According to r²SCAN with HSE06 band edges, antisite P on the Ga sublattice in Al4 Ga1 P5 [Imm2, no. 44] has a (2+/+) level relative to the valence band maximum of 1.24 eV, a (2+/+) level's depth below the conduction band minimum of 1.03 eV, a (+/0) level relative to the valence band maximum of 1.50 eV, a (+/0) level's depth below the conduction band minimum of 0.78 eV, a (0/−) level relative to the valence band maximum of 2.24 eV and a (0/−) level's depth below the conduction band minimum of 0.03 eV. According to the RPA on formation and cohesion (on r²SCAN's orbitals), C1 S3 Sc4 [I4/mmm, no. 139] has a cohesive energy in the random-phase approximation of 5.63 eV/atom and a RPA formation energy of -1.75 eV/atom. According to DFT-r2SCAN, Ag1 Cr1 Ti2 [P4/mmm, no. 123] has a CIE 1976 lightness of 79, a CIELAB a* of 1, a colour coordinate b* of 2 and a C* of 3. At the DFT-r2SCAN level, Ag2 F8 Ru1 Sr1 [P2/m, no. 10] shows an isochoric specific heat capacity (298 K) of 0.470 J/g·K. According to r²SCAN with HSE06 band edges, interstitial N in Zn2TaN3 [Cmc21] has a (2+/+) level relative to the valence band maximum of 0.54 eV, a (2+/+) level's depth below the conduction band minimum of 2.95 eV, a (+/0) level relative to the valence band maximum of 1.38 eV, a (+/0) level's depth below the conduction band minimum of 2.11 eV, a (0/−) level relative to the valence band maximum of 2.26 eV and a (0/−) level's depth below the conduction band minimum of 1.24 eV. According to r²SCAN+U, Co1 I1 Mn1 O6 [P-31c, no. 163] has a shortest I–O distance of 1.89 Å, a shortest Co–O distance of 1.90 Å and a shortest Mn–O distance of 2.20 Å. At the DFT-r2SCAN level, Ga2 O5 Ti1 [Cmcm, no. 63] shows a shear modulus of 72.5 GPa, an elastic modulus of 193 GPa, a Poisson's ratio σ of 0.33, a theoretical density of 5.00 g/cm³, a modulus of hydrostatic compression of 181 GPa and a universal elastic anisotropy index of 0.69. According to DFT-r2SCAN, Ge5 Nb4 Ti2 [Ibam, no. 72] has an enthalpy of formation of -0.6 eV/atom.